Calculated properties

According to r²SCAN, Zr2Pt2GaSb in I-42d (300 K) has a cubic force at classical thermal amplitudes (% of harmonic) of 14, a four-phonon scattering as a percentage of all scattering of heat-carrying phonons of 4 and a percent of lattice heat conduction due to interband phonon tunneling of 3.
According to r²SCAN, V2Co2GaSb in I-42d (600 K) has a cubic force at classical thermal amplitudes (% of harmonic) of 19, a four-phonon scattering as a percentage of all scattering of heat-carrying phonons of 6 and a percent of lattice heat conduction due to interband phonon tunneling of 5.
According to r²SCAN, B2AsP in I-42d (600 K) has a cubic force at classical thermal amplitudes (% of harmonic) of 15, a four-phonon scattering as a percentage of all scattering of heat-carrying phonons of 9 and a percent of lattice heat conduction due to interband phonon tunneling of 0.00.
According to r²SCAN, OsPS in P21/c (at 300 K) has a cubic force at classical thermal amplitudes (% of harmonic) of 9, a four-phonon scattering as a percentage of all scattering of heat-carrying phonons of 1 and a percent of lattice heat conduction due to interband phonon tunneling of 0.00.
At the r²SCAN level, Li3Sr2C6O6N6F in P6_3/m (300 K) shows a cubic force at classical thermal amplitudes (% of harmonic) of 12, a four-phonon scattering as a percentage of all scattering of heat-carrying phonons of 8 and a percent of lattice heat conduction due to interband phonon tunneling of 21.
According to r²SCAN, CaMgB14 in Imma (at 300 K) has a cubic force at classical thermal amplitudes (% of harmonic) of 12, a four-phonon scattering as a percentage of all scattering of heat-carrying phonons of 6 and a percent of lattice heat conduction due to interband phonon tunneling of 2.
According to r²SCAN+U, BaCo3(P2O7)2 in P2_1/c (600 K) has a cubic force at classical thermal amplitudes (% of harmonic) of 19, a four-phonon scattering as a percentage of all scattering of heat-carrying phonons of 13 and a percent of lattice heat conduction due to interband phonon tunneling of 38.
At the r²SCAN+rVV10 level, PtGeO4 in C2/m (300 K) shows a cubic force at classical thermal amplitudes (% of harmonic) of 11, a four-phonon scattering as a percentage of all scattering of heat-carrying phonons of 3 and a percent of lattice heat conduction due to interband phonon tunneling of 0.00.
According to r²SCAN, CsH3P2O6 in P-1 (300 K) has a cubic force at classical thermal amplitudes (% of harmonic) of 16, a four-phonon scattering as a percentage of all scattering of heat-carrying phonons of 33 and a percent of lattice heat conduction due to interband phonon tunneling of 57.
At the r²SCAN level, SrCuF4 in I4/mcm (300 K) shows a cubic force at classical thermal amplitudes (% of harmonic) of 21, a four-phonon scattering as a percentage of all scattering of heat-carrying phonons of 16 and a percent of lattice heat conduction due to interband phonon tunneling of 9.
At the r²SCAN+U level, CaMnP2O7 in P-1 (at 300 K) shows a cubic force at classical thermal amplitudes (% of harmonic) of 13, a four-phonon scattering as a percentage of all scattering of heat-carrying phonons of 12 and a percent of lattice heat conduction due to interband phonon tunneling of 22.
According to r²SCAN+U, AlMoO(PO4)2 in P4/ncc (300 K) has a cubic force at classical thermal amplitudes (% of harmonic) of 13, a four-phonon scattering as a percentage of all scattering of heat-carrying phonons of 36 and a percent of lattice heat conduction due to interband phonon tunneling of 35.
At the r²SCAN+U level, Sr2CoO2Cl2 in I4/mmm (300 K) shows a cubic force at classical thermal amplitudes (% of harmonic) of 17, a four-phonon scattering as a percentage of all scattering of heat-carrying phonons of 10 and a percent of lattice heat conduction due to interband phonon tunneling of 5.
At the r²SCAN+rVV10 level, Mg3Si2O5(OH)4 in P31m (300 K) shows a cubic force at classical thermal amplitudes (% of harmonic) of 16.
According to r²SCAN+rVV10, CuMnIn2Te4 in I-42m (300 K) has a cubic force at classical thermal amplitudes (% of harmonic) of 26, a four-phonon scattering as a percentage of all scattering of heat-carrying phonons of 16 and a percent of lattice heat conduction due to interband phonon tunneling of 6.
At the r²SCAN+U level, BaCrP2O7 in P-1 (600 K) shows a cubic force at classical thermal amplitudes (% of harmonic) of 19, a four-phonon scattering as a percentage of all scattering of heat-carrying phonons of 28 and a percent of lattice heat conduction due to interband phonon tunneling of 34.
According to r²SCAN+rVV10, GeAsTe3 in P2_1/m (300 K) has a cubic force at classical thermal amplitudes (% of harmonic) of 24, a four-phonon scattering as a percentage of all scattering of heat-carrying phonons of 11 and a percent of lattice heat conduction due to interband phonon tunneling of 25.
At the r²SCAN level, neodymium oxytelluride in I4/mmm (300 K) shows a cubic force at classical thermal amplitudes (% of harmonic) of 15, a four-phonon scattering as a percentage of all scattering of heat-carrying phonons of 14 and a percent of lattice heat conduction due to interband phonon tunneling of 2.
According to r²SCAN+rVV10, ordered Cs0.5Rb0.5CaBi in P4mm (300 K) has a cubic force at classical thermal amplitudes (% of harmonic) of 21, a four-phonon scattering as a percentage of all scattering of heat-carrying phonons of 16 and a percent of lattice heat conduction due to interband phonon tunneling of 3.
According to r²SCAN, NaPr2(SO4)2F3 in C2/c (300 K) has a cubic force at classical thermal amplitudes (% of harmonic) of 13, a four-phonon scattering as a percentage of all scattering of heat-carrying phonons of 14 and a percent of lattice heat conduction due to interband phonon tunneling of 25.
According to r²SCAN+rVV10, tantalum trisulfide in P2_1/m (600 K) has a cubic force at classical thermal amplitudes (% of harmonic) of 19, a four-phonon scattering as a percentage of all scattering of heat-carrying phonons of 15 and a percent of lattice heat conduction due to interband phonon tunneling of 8.
According to r²SCAN+U, LuMoO4 in C2/c (300 K) has a cubic force at classical thermal amplitudes (% of harmonic) of 15, a four-phonon scattering as a percentage of all scattering of heat-carrying phonons of 4 and a percent of lattice heat conduction due to interband phonon tunneling of 5.
At the r²SCAN+U level, AlCrMoO6 in P4_2nm (300 K) shows a cubic force at classical thermal amplitudes (% of harmonic) of 14, a four-phonon scattering as a percentage of all scattering of heat-carrying phonons of 3 and a percent of lattice heat conduction due to interband phonon tunneling of 3.
At the r²SCAN+rVV10 level, YInSe3 in R3m (300 K) shows a cubic force at classical thermal amplitudes (% of harmonic) of 20, a four-phonon scattering as a percentage of all scattering of heat-carrying phonons of 11 and a percent of lattice heat conduction due to interband phonon tunneling of 1.